DFT results

compound  space group  theory  remark  result
CrHf$_{10}$Sb$_5$  #97  r2SCAN  -  unit cell volume (32 atoms) 674.6 Å³; volume per atom 21.08 Å³
H$_5$S$_7$O$_{12}$N$_3$  #1  r2SCAN+D4  -  cell volume V 397.7 Å³; number of formula units Z 1
NbOBr$_2$  #12  HSE06+D3  -  cell volume 371.0 Å³; number of atoms in the cell 16
RuO$_3$  #84  r2SCAN  -  unit cell volume (Z = 4) 258.6 Å³
BiBa$_2$SbO$_6$  #225  SevenNet-0 (machine-learned potential)  -  volume of the conventional unit cell (Z = 4) 652.2 Å³
Ag$_8$Ge  #139  optB88-vdW  -  unit cell volume 327.4 Å³; number of atoms in the cell 18; volume per atom 18.19 Å³
K2MnO3  I212121  r2SCAN+U  -  unit cell volume 356.4 Å³; number of formula units Z 4
Al$_7$In  #123  PBEsol  -  volume of the unit cell 139.0 Å³; number of formula units Z 1
Sn$_3$Ba  #194  r2SCAN  -  volume of the unit cell (8 atoms) 258.3 Å³
AlGaInAs$_3$  #156  SevenNet-l3i5 (machine-learned potential)  -  volume of the conventional unit cell 154.1 Å³; number of atoms in the cell 6
Be$_2$KBO$_3$F$_2$  #167  PBEsol  -  volume of the conventional unit cell (hexagonal axes) 634.7 Å³; number of formula units Z 6
W$_6$S$_3$O  #38  GFN1-xTB (tight binding)  doubtful: it relaxed to a cell whose proportions differ from the given one's by over 8%  cell volume 321.5 Å³; number of formula units Z 2; volume per atom 16.08 Å³
AgRhMg$_4$  #123  WC  -  volume of the unit cell (6 atoms) 107.5 Å³; volume per atom 17.92 Å³
Al$_{16}$MnSr$_7$Si$_{16}$O$_{64}$  #147  r2SCAN  -  volume of the unit cell (104 atoms) 1401 Å³
V$_2$PbSrLi$_2$O$_8$  #81  r2SCAN  -  unit cell volume (14 atoms) 193.2 Å³
Bi$_2$SeS$_2$  #62  r2SCAN+rVV10  -  unit-cell volume 533.2 Å³; number of formula units Z 4
La  Pm-3n  r2SCAN+rVV10  -  conventional cell volume 281.7 Å³; number of atoms in the cell 8
Ca$_2$SbN$_3$  #15  HSEsol+SOC  -  unit cell volume 370.9 Å³; number of atoms in the cell 24
Sb(SO4)F3  P212121  r2SCAN+rVV10  -  conventional cell volume 477.7 Å³; number of formula units Z 4; volume per atom 13.27 Å³
AuYS$_2$  #10  r2SCAN+D3(BJ)  -  unit-cell volume (Z = 2) 183.0 Å³
SnSrTe$_2$  #166  mBEEF  -  unit-cell volume (hexagonal axes, Z = 3) 428.1 Å³
Sc2BiSb  R-3m  r2SCAN  -  unit-cell volume (hexagonal axes, Z = 3) 315.4 Å³
NiPdCo  #44  MACE-MPA-0 (machine-learned potential)  -  volume of the unit cell 75.83 Å³; number of atoms in the cell 6
Mo$_3$WNb$_3$  #160  PET-OMAD-S (machine-learned potential)  -  unit cell volume (hexagonal axes) 351.7 Å³; number of atoms in the cell 21
GaInNa$_2$Te$_4$  #121  PBEsol  -  cell volume V 569.8 Å³; number of formula units Z 2; volume per atom 35.61 Å³
TaW2Mo5  I4/mmm  PBEsol  -  unit cell volume (Z = 2) 250.6 Å³
marcasite-type RuAs2  Pnnm  PBE  -  conventional cell volume (Z = 2) 103.0 Å³; volume per atom 17.16 Å³
alpha-InCuSe$_2$  -  HSE06  -  volume of the conventional unit cell 398.1 Å³; number of atoms in the cell 16
Zn$_4$Ba$_3$Ge$_2$  #12  PBEsol  -  unit cell volume 481.3 Å³; number of atoms in the cell 18
Li2CuFeO4  I-4m2  r2SCAN+U  -  unit cell volume 138.4 Å³; number of atoms in the cell 16
CaMg6Hf(BO3)6  R-3  r2SCAN  -  unit cell volume (hexagonal axes) 1070 Å³; number of formula units Z 3; volume per atom 11.15 Å³
Lu3AgO6  P-1  HSE12  -  unit cell volume 128.0 Å³; number of formula units Z 1